monoclinic Gd₂WO₆ | r2SCAN | net magnetization: 0.00 μB per atom
Cs₂VO(P₂O₇) (Pnma) | r2SCAN+U | constant-volume specific heat (Cv, 298 K): 0.444 J/g·K
Cu₂HgSiSe₄ (I4̄2m), (112)-oriented surface, outermost layer Se, subsurface Cu₂HgSi, from the bulk band edges | HSE06 | E_vac − E_VBM: 6.51 eV
Cu4Au5Ga2 (C2/m) | r2SCAN | ΔEf: -0.07 eV atom⁻¹